{"formula": "Bi6Ti3O14Te", "sg": "Pnc2", "xc": "r2SCAN meta-GGA", "volume of the conventional unit cell (Z = 2) [Å³]": 695.0}
{"formula": "Nb4N3", "sg": "R-3m", "xc": "PET-MAD-S 1.6 (machine-learned potential)", "cell volume (hexagonal axes) [Å³]": 254.0, "number of formula units Z": 3}
{"formula": "Li₂Na₂HfTe₄", "sg": "C222", "xc": "HSE06 hybrid DFT", "unit cell volume (18 atoms) [Å³]": 967.8}
{"formula": "LaLuPt₂", "sg": "Amm2", "xc": "HSE06 hybrid DFT", "volume of the conventional unit cell [Å³]": 185.4, "number of formula units Z": 2, "volume per atom [Å³]": 23.18}